Calculated properties

With r2SCAN with HSE06 band edges, we obtain for the Va_Zr defect in rhombohedral Sr2Zr7O16 [R-3] (site 18f at 0.0 0.37 0.89, in the growth that favours it most) a defect formation energy at the valence band maximum (q = -4) of 13.62 eV.

Calculations on the N_Se defect in tetragonal Ag2BeSnSe4 [I-42m] (in the growth that favours it most) with r2SCAN+rVV10 with HSE06 band edges yield a defect formation energy at the valence band maximum (q = 0) of 3.11 eV and a defect formation energy at the valence band maximum (q = -1) of 3.16 eV.

With r2SCAN with HSE06 band edges, we obtain for the N_O defect in orthorhombic BT4 [Pmmn] (site 4e at 0.25 0.6 0.94, in the growth that favours it most) a defect formation energy at the valence band maximum (q = +3) of -3.34 eV, a defect formation energy at the valence band maximum (q = +2) of -1.93 eV, a defect formation energy at the valence band maximum (q = 0) of 2.72 eV and a defect formation energy at the valence band maximum (q = -1) of 4.64 eV.

Calculations on the La_Ba defect in orthorhombic BaPdS2 [Cmcm] (in the growth that favours it most) with r2SCAN+rVV10 with HSE06 band edges (remark: further charges may be stable) yield a defect formation energy at the valence band maximum (q = +1) of -0.21 eV.

Calculations on the H_i defect in hexagonal lanthanum fluoroselenide [P63/mmc] (in the growth that favours it most) with r2SCAN with HSE06 band edges yield a defect formation energy at the valence band maximum (q = +1) of 0.29 eV and a defect formation energy at the valence band maximum (q = -1) of 4.24 eV.

With r2SCAN+rVV10 with HSE06 band edges, we obtain for the F_S defect in monoclinic ordered SiSe1.5S0.5 [Cm] (in the growth that favours it most) a defect formation energy at the valence band maximum (q = +1) of 0.70 eV, a defect formation energy at the valence band maximum (q = 0) of 1.71 eV and a defect formation energy at the valence band maximum (q = -1) of 3.68 eV.

Calculations on the Cl_O defect in monoclinic Bi6HfO8(PO4)2 [C2] (site 4c at 0.14 0.46 0.41, in the growth that favours it most) with r2SCAN with HSE06 band edges yield a defect formation energy at the valence band maximum (q = +1) of 0.12 eV, a defect formation energy at the valence band maximum (q = 0) of 4.22 eV and a defect formation energy at the valence band maximum (q = -1) of 6.90 eV.

With r2SCAN+rVV10 with HSE06 band edges, we obtain for interstitial F in h-BN [P63/mmc] (in the growth that favours it most) (remark: further charges may be stable) a defect formation energy at the valence band maximum (q = 0) of 3.09 eV and a defect formation energy at the valence band maximum (q = -1) of 4.52 eV.